Simulation summary

Crystal & Case & Theory & Remark & Result \\
\hline
4H-SiC & interstitial copper diffusion, 1+ charge state & RPA+ on HSE06's orbitals & this method missed its lab check & E_m (3D) 1.66 eV \\
α-quartz GeO2 & interstitial potassium diffusion, 1+ charge state & HSE06 & this method missed its lab check & migration barrier along [0 0 1] 0.24 eV \\
tetragonal ZrO2 & interstitial hydrogen diffusion, 1+ charge state & HSE06 & this method missed its lab check & E_m (3D) 0.37 eV \\